Calculated properties

Q: What does r²SCAN give for L21 AlTaNi2?
A: The bulk modulus is 211 GPa.

Task: estimate the r2SCAN with HSE06 band edges result for Zn vacancy in Zn3BeSe4 [P-43m] (in the growth that favours it most) (remark: further charges may be stable).
Answer: formation energy with Fermi level in mid gap 0.61 eV

Q: What does r²SCAN give for Mg2GeS4 [I-42m]?
A: The mean on site force constant (Mg) is 106 N/m, the mean on site force constant (Ge) is 280 N/m and the mean on site force constant (S) is 142 N/m.

Q: What does r²SCAN give for Cu2La2O5 [P42/m] (T = 600 K)?
A: The median free path (heat carriers) is 24 nm, the median speed (heat carriers) is 3.3 km/s and the median lifetime (heat carriers) is 7.1 ps.

Task: estimate the r2SCAN+SOC result for a Zr atom occupying a Ta lattice site (Zr_Ta) (site 2 of 4) in TiWTa4C6 [P3m1] (1 out of 16) (remark: doubtful: it includes the strain energy of another functional's geometry).
Answer: substitution energy -0.54 eV

Task: estimate the r2SCAN, against HSE06's band edges result for interstitial H in stannite Cu2ZnSiS4 [I-42m].
Answer: defect's donor level, below the conduction-band bottom 1.36 eV, defect's acceptor level, above the valence-band top 1.18 eV, defect's deepest level, from the nearer band edge 1.18 eV and formation energy of interstitial H⁺ at the valence-band top 1.00 eV

Q: What does r2SCAN+rVV10 give for VSb3Se8 [R-3m] (at 300 K)?
A: The frequency below which heat is carried in 100 nm grains (50%) is 50 cm-1 and the frequency below which heat is carried in 100 nm grains (90%) is 99 cm-1.

Q: What does r²SCAN give for the (100) surface of Zr3Zn3C [Fd-3m] (ending in 4 Zr over Zr and, on the other side, ending in Zr over 2 Zn)?
A: The mean surface energy is 2.10 J/m² and the mean tensile surface stress averaged over directions is 1.2 N/m.

Q: What does r2SCAN with HSE06 band edges give for a Sm atom occupying a Bi lattice site (Sm_Bi) in Bi2Si3O9 [P63/m]?
A: The unpaired electrons outside 4f shells (charge +1) is 1 and the unpaired electrons outside 4f shells (charge 0) is 0.00.

Task: estimate the r²SCAN result for the 119Sn Mössbauer spectrum of Sn2MoNb4Si [I4/mcm].
Answer: isomer shift against CaSnO3 or SnO2 (Sn) 1.53 mm/s, quadrupole splitting (Sn) -0.85 mm/s, field gradient Vzz (Sn) 10.2 ×10²¹ V/m² and field gradient's asymmetry (Sn) 0.24

Q: What does r²SCAN give for Pb3CdF8 [Pm-3m]?
A: The mean Bader charge (Pb) is 1.62 e, the mean Bader charge (Cd) is 1.54 e and the mean Bader charge (F) is -0.80 e.

Q: What does r²SCAN give for Ca2ZnGe [P21/m]?
A: The formation energy is -0.57 eV/atom.

Task: estimate the r2SCAN+U shifted to the HSE06 gap result for TlCoS2O8 [C2/m].
Answer: refractive index at long wavelengths 1.91, electronic permittivity 3.67, refractive index at 589 nm 2.15, birefringence at long wavelengths 0.082, birefringence at 589 nm 0.145 and onset of direct absorption at 1 per μm 2.36 eV

Q: What does r²SCAN give for In2IrZr [Cmcm]?
A: The resistivity times mean free path along worst axis is 66.7 ×10⁻¹⁶ Ω m².

Task: estimate the r2SCAN+rVV10 shifted to the HSE06 gap result for TcHICl6 [P1].
Answer: calculated onset above band gap 0.04 eV, onset of direct absorption at 10 per μm 2.96 eV, direct absorption at 589 nm 0.00 per μm and efficiency of an ideal solar cell 0.5 μm thick by direct absorption 11.2 %

Q: What does r2SCAN+rVV10 give for C12H21N2NaS [P-1]?
A: The shear modulus is 5.3 GPa, the Young's modulus is 13.8 GPa, the Poisson ratio is 0.30, the density is 1.26 g/cm³, the hydrostatic bulk modulus is 11.4 GPa and the universal anisotropy index is 1.1.

Q: What does r²SCAN give for Sn4PtRhCa2 [Amm2]?
A: The mean Bader charge (Ca) is 1.38 e, the mean Bader charge (Rh) is -1.16 e, the mean Bader charge (Pt) is -1.52 e and the mean Bader charge (Sn) is -0.02 e.

Task: estimate the r²SCAN result for the (110) face of ZnCdHg2S4 [I-42m] (outermost layer S, subsurface 2 Hg, from the bulk band edges).
Answer: surface electron affinity 5.39 eV

Task: estimate the r2SCAN+U result for LiCrB2O6H2 [C2/c].
Answer: bulk modulus 132 GPa

Task: estimate the GAM result for Au6BSn2 [Fm-3m].
Answer: lowest optical phonon at the zone centre (negative if imaginary) 44.03 cm⁻¹

Task: estimate the r²SCAN result for AlInBa2O5 [P63/mmc].
Answer: percent change of axes for 1 percent of volume (a) 0.35 and percent change of axes for 1 percent of volume (c) 0.29

Task: estimate the r2SCAN and r2SCAN+rVV10 result for Ag2BaGeTeS3 [P1] (remark: signs depend on the cell's orientation).
Answer: electrons' part of the Pockels coefficient (r53) -0.31 pm/V, electrons' part of the Pockels coefficient (r43) -1.10 pm/V, electrons' part of the Pockels coefficient (r13) 1.66 pm/V, electrons' part of the Pockels coefficient (r23) -1.15 pm/V, electrons' part of the Pockels coefficient (r62) -0.77 pm/V and electrons' part of the Pockels coefficient (r33) 1.18 pm/V

Q: What does r2SCAN+rVV10 give for SrLaAgSe3 [Pnma]?
A: The distance to the next valence band is 0.00 eV.

Task: estimate the r2SCAN and HSE06 result for RhBaSbO6 [P312].
Answer: static dielectric constant 12.6

Task: estimate the SCAN result for MgGaAlS3Se [Cc] (remark: doubtful: it includes the strain energy of another functional's geometry).
Answer: formation energy -1.14 eV/atom

Task: estimate the r2SCAN+rVV10 result for C8H17NO2 [P21].
Answer: electrons per atom (filled shells, C 2p) 2.9, band centre from the valence band top (filled shells, C 2p) -4.48 eV, electrons per atom (filled shells, H 1s) 0.7, band centre from the valence band top (filled shells, H 1s) -4.79 eV, electrons per atom (filled shells, O 2p) 4.7 and band centre from the valence band top (filled shells, O 2p) -2.39 eV

Q: What does r2SCAN+DMFT at 600 K give for V4MgCu3O14 [P1]?
A: The magnetic ions' share of the states at the poorer edge of the gap by DMFT, taken as 0 if there is no gap or a wide band sets it is 28 %.

Q: What does PBEsol give for Mg4CsAs3 [P4/mmm]?
A: The volume is 26.4 Å³/atom.

Task: estimate the rMS-RPBEl result for the (110) face of FeTi2 [I4/mmm] (d_slab = 6.3 Å).
Answer: work function 3.94 eV

Q: What does r²SCAN give for Ti14W4B4C17 [R-3m]?
A: The states at Fermi level is 0.12 per eV per atom.

Task: estimate the Boltzmann equation in the hybrid HSE06 result for chalcopyrite AlLiTe2 (temperature: 300).
Answer: mean lattice thermal conductivity at 300 K by the Boltzmann equation in HSE06 7.38 W/(m K), lattice thermal conductivity in its worst direction at 300 K by the Boltzmann equation in HSE06 6.65 W/(m K), ratio of the best direction's lattice thermal conductivity to the worst's at 300 K by the Boltzmann equation in HSE06 1.33, mean width of the phonons, as a share of their frequency, at 300 K by the Boltzmann equation in HSE06 1.25 % and share of the lattice thermal conductivity that is tunnelling between modes at 300 K by the Boltzmann equation in HSE06 1.26 %

Q: What does r²SCAN give for Ga3Ni2Ti3 [P-62m]?
A: The nearest neighbours (Ti–Ni) is 2.51 Å and the nearest neighbours (Ni–Ga) is 2.58 Å.